DFT results

Crystal & Symmetry & Functional & Result & lab value \\
\hline
Na2Zn3SnP4 & Cm & r2SCAN shifted to the HSE06 gap & n∞ 2.96; high-frequency dielectric constant 8.78; n(589 nm) 3.29; long-wavelength birefringence 0.258; birefringence Δn at 589 nm 0.262; threshold energy for direct absorption of 1 per micrometer 1.76 eV & - \\
Cs2ZnSiO4 & Cmc21 & r2SCAN shifted to the HSE06 gap & n∞ 1.69; high-frequency dielectric constant 2.84; n(589 nm) 1.71; long-wavelength birefringence 0.008; birefringence Δn at 589 nm 0.008; constringence 54 & - \\
low-temperature LiGaSi2O6 clinopyroxene & - & r2SCAN shifted to the HSE06 gap & n∞ 1.67; high-frequency dielectric constant 2.79; n(589 nm) 1.68; long-wavelength birefringence 0.009; birefringence Δn at 589 nm 0.009; constringence 76 & - \\
F4 Pd1 Tl1 & C2/c & r2SCAN shifted to the HSE06 gap & n∞ 2.14; high-frequency dielectric constant 4.59; n(589 nm) 2.70; long-wavelength birefringence 0.125; birefringence Δn at 589 nm 0.664; threshold energy for direct absorption of 1 per micrometer 1.97 eV & - \\
Cs2MnNp2S6 & C2/m & r2SCAN+rVV10 shifted to the HSE06 gap & n∞ 2.24; high-frequency dielectric constant 5.02; n(589 nm) 2.50; long-wavelength birefringence 0.241; birefringence Δn at 589 nm 0.550; threshold energy for direct absorption of 1 per micrometer 2.21 eV & - \\
Ca1 Fe1 I1 O2 & C2/m & r2SCAN+U shifted to the HSE06 gap & n∞ 1.98; high-frequency dielectric constant 3.91; n(589 nm) 2.06; long-wavelength birefringence 0.113; birefringence Δn at 589 nm 0.127; threshold energy for direct absorption of 1 per micrometer 3.19 eV & - \\
Al2 O3 & C2/c & r2SCAN shifted to the HSE06 gap & n∞ 1.68; high-frequency dielectric constant 2.84; n(589 nm) 1.70; long-wavelength birefringence 0.011; birefringence Δn at 589 nm 0.011; constringence 83 & Al2 O3 (corundum, R-3c): size of the birefringence 0.008 (single crystal, visible); Al2 O3 (phase not stated): refractive index 1.768 (single crystal, at 589.3 nm, 300 K); Al2 O3 (sapphire, R-3c): electronic permittivity 3.071 (single crystal, extrapolated from visible refractive index, refractive index dispersion) \\
C14H9CuN6S & Ama2 & r2SCAN+rVV10 shifted to the HSE06 gap & n∞ 2.09; high-frequency dielectric constant 4.37; n(589 nm) 1.84; long-wavelength birefringence 0.083; birefringence Δn at 589 nm 0.199; threshold energy for direct absorption of 1 per micrometer 1.58 eV & - \\
Cu1 F5 Mg1 & Immm & r2SCAN shifted to the HSE06 gap & n∞ 1.67; high-frequency dielectric constant 2.78; n(589 nm) 1.74; long-wavelength birefringence 0.219; birefringence Δn at 589 nm 0.288; constringence 12 & - \\
BiCdSe2Br & Pnma & r2SCAN+rVV10 shifted to the HSE06 gap & n∞ 3.02; high-frequency dielectric constant 9.12; n(589 nm) 3.51; long-wavelength birefringence 0.272; birefringence Δn at 589 nm 0.493; threshold energy for direct absorption of 1 per micrometer 2.43 eV & - \\
Ca1 O6 Rh1 Sr2 & Fm-3m & r2SCAN shifted to the HSE06 gap & n∞ 2.69; high-frequency dielectric constant 7.24; n(589 nm) 2.36; threshold energy for direct absorption of 1 per micrometer 1.62 eV; computed E_onset − Eg 0.71 eV; threshold energy for direct absorption of 10 per micrometer 1.81 eV & - \\
YBiOS2 & P4/nmm & r2SCAN+rVV10 shifted to the HSE06 gap & n∞ 3.44; high-frequency dielectric constant 11.8; n(589 nm) 3.97; long-wavelength birefringence 1.038; birefringence Δn at 589 nm 1.436; threshold energy for direct absorption of 1 per micrometer 1.10 eV & - \\